Simulation summary

crystal & symmetry & functional & crystal density [g/cm^3] & decomposition energy ΔEd (compound minus competing phases) [meV/atom] & cohesive energy [eV atom⁻¹] & experiment \\
\hline
lithium metagermanate & P2₁/c, no. 14 & r2SCAN & 3.39 & 23 & 4.70 & Li2GeO3 (Cmc21): density = 3.5 g/cm³ (single crystal, 293 K, ultrasonic velocity) \\